Simulation summary

| Compound | Symmetry | System | Method | Result |
|---|---|---|---|---|
| Ac₄Bi₂O | #139 | - | DFT (r2SCAN) | volume 34.0 Å³ per atom |
| Rb₂KNpF₈ | #119 | - | r2SCAN+U | field gradient Vzz (K) -0.78 ×10²¹ V/m²; field gradient's asymmetry (K) 0.10; quadrupole coupling size (K) 1.14 MHz; highest NQR line (K) 0.570 MHz; field gradient Vzz (F) 7.08 ×10²¹ V/m²; field gradient's asymmetry (F) 0.23 |
| Fe₂(SeO₃)₃ | #176 | (10-11) facet, O termination above Se, from the bulk band edges | r2SCAN+U | surface electron affinity 4.37 eV |
| CaRhAl | Pbcm | (100) surface | DFT (r2SCAN) | work function 2.52 eV |
| KTc₄O₈ | #12 | - | DFT (r2SCAN) | density 6.12 g/cm³; energy above competing phases 8 meV/atom; cohesive energy 5.41 eV/atom |
| MgHgS₂ | #156 | F_S, Wyckoff position 1b at (1/3, 2/3, 0.1), growth conditions that minimize the defect formation energy | r2SCAN with HSE06 band edges | formation energy with Fermi level at valence band top (charge +1) 0.39 eV; formation energy with Fermi level at valence band top (charge -1) 3.36 eV |
| Sc₂Pd₂Ag | #127 | Zn_Pd, 1-in-12 replacement | DFT (PBEsol) | density of states within about 0.4 eV of the Fermi level 0.684 states/eV per atom |
| KPdNpSe₃ | #63 | - | r2SCAN+rVV10 | largest spin moment within a sphere 3.10 μB; best other order less best altermagnet -50 meV per magnetic atom |
| AuInSe₂ | #84 | - | r2SCAN+rVV10 shifted to the HSE06 gap | onset of direct absorption at 1 per μm 3.38 eV; theoretical onset above band gap 0.39 eV; onset of direct absorption at 10 per μm 3.67 eV; direct absorption at 589 nm 0.00 per μm; efficiency of an ideal solar cell 0.5 μm thick by direct absorption 1.5 % |
| Sc₃HfRh₄ | #166 | - | DFT (r2SCAN) | formation energy -1.04 eV per atom |
| La2MgHf | P4/mmm | - | DFT (r2SCAN) | volume 29.7 Å³ per atom |
| Sc₈Mg | #69 | - | DFT (r2SCAN) | elastic constant (C11) 74.9 GPa; elastic constant (C12) 48.2 GPa; elastic constant (C13) 37.7 GPa; elastic constant (C22) 62.7 GPa; elastic constant (C23) 48.8 GPa; elastic constant (C33) 75.7 GPa |